Simulation summary

NiAu<sub>4</sub>Zn<sub>5</sub> in #123
functional: r2SCAN
elastic stiffness constant C<sub>11</sub>: 149 GPa
elastic stiffness constant C<sub>12</sub>: 140 GPa
elastic stiffness constant C<sub>13</sub>: 135 GPa
elastic stiffness constant C<sub>33</sub>: 152 GPa
elastic stiffness constant C<sub>44</sub>: 57.5 GPa
elastic stiffness constant C<sub>66</sub>: 61.2 GPa